Computed values

compound	symmetry	system	method	calculated bandgap [eV]	experiment
monoclinic KNa2O3PS	Cm	-	DFT-HSE06	5.41	-
monoclinic CuO8P2Te	P21/m	-	r²SCAN+U	2.49	-
4H-CSi	P63mc	-	AM05	2.11	band gap = 3.26 eV (4H, indirect)
monoclinic GePb4Si3Sr4	Pm	-	DFT-HSE06	0.00	-
cubic intermetallic HfPtNiIn(110) slab	F-43m	11.3 Å film	DFT (LDA)	0.00	-
triclinic sodium niobium tungsten oxide (NaNb2WO8)	P-1	-	DFT-HSE06	0.88	-
hexagonal ytterbium silicide (Yb5Si3)	P63/mcm	(10-11) surface plane, 9.5 Å film	DFT-HSE06	0.00	-
RbYCo2Cl8	C2/m	-	DFT-HSE06	4.37	-
CaCu2O3	Pmmn	+0.5% biaxial strain in the (001) plane	DFT-HSE06	0.00	-
cubic vanadium iron antimonide (VFeSb)	F-43m	-	PBE0	2.14	-
C17H11MnN5S2	C2/c	-	r²SCAN+rVV10	1.06	-
monoclinic intermetallic Ta4Sn	C2/m	-	DFT-r2SCAN	0.00	-